Simulation summary

Formula  Symmetry  Theory  Dimensionless Fröhlich coupling strength for electrons  Electron polaron binding energy Ep [meV]  Electron polaron mass [m_0]  Average energy of the polar longitudinal-optic modes [meV]
MgRh2SnO6  No. 146  DFT (r2SCAN)  0.846  52  1.7  61